Computed values

With CHGNet 0.3.0 (machine-learned potential), we obtain for wurtzite InP in P63mc a cell volume V (4 atoms) of 105.7 Å³.
With r²SCAN+rVV10, we obtain for GeSbS<sub>3</sub> in R3m a cell volume V (hexagonal axes) of 324.9 Å³ and a number of formula units Z of 3.